Pb$_{2}$HgO$_{2}$Cl$_{2}$ (C2/m) was studied in r2SCAN, where its volume of the unit cell (14 atoms) equals 311.8 Å³ and its volume per atom equals 22.27 Å³. Within PBEsol, BaZn$_{4}$GeSi$_{2}$ (P4/mmm) is found to have a conventional cell volume (Z = 1) of 150.5 Å³. fcc Cu was studied in r2SCAN, where its unit cell volume equals 46.30 Å³, its number of atoms in the cell equals 4 and its volume per atom equals 11.58 Å³. RbInO$_{2}$ (R-3m) was studied in BEEF-vdW, where its volume of the conventional unit cell (hexagonal axes) equals 197.0 Å³, its number of formula units Z equals 3 and its volume per atom equals 16.42 Å³. In$_{2}$GaAl$_{3}$N$_{6}$ (Cm) was studied in PBE, where its conventional cell volume equals 299.0 Å³ and its number of atoms in the cell equals 24. Within PET-OMAD-S+D3(BJ) (machine-learned potential), HgZn$_{3}$STe$_{3}$ (R3m) is found to have a unit-cell volume (hexagonal axes) of 629.5 Å³ and a number of formula units Z of 3. Within optB88-vdW, rock-salt ZrN (Fm-3m) is found to have a unit cell volume of 96.90 Å³ and a number of atoms in the cell of 8. Within PET-OMat-S (machine-learned potential), Tl$_{2}$Cu$_{6}$Se$_{3}$S (Cm) is found to have a volume of the unit cell of 471.3 Å³ and a number of formula units Z of 2. Within SevenNet-l3i5 (machine-learned potential), Nb$_{5}$W$_{4}$Ta (P4/mmm) is found to have a unit-cell volume of 173.0 Å³, a number of formula units Z of 1 and a volume per atom of 17.30 Å³. Within r2SCAN+rVV10, Ba$_{2}$Mn$_{2}$SbAs$_{3}$ (Imm2) is found to have a cell volume (16 atoms) of 422.4 Å³. InGa6P2N2Sb3 (Cm) was studied in PET-OMat-S (machine-learned potential), where its volume of the conventional unit cell equals 603.8 Å³, its number of atoms in the cell equals 28 and its volume per atom equals 21.56 Å³. CuCdScS$_{3}$ (Cm) was studied in HISS, where its cell volume equals 269.7 Å³ and its number of atoms in the cell equals 12.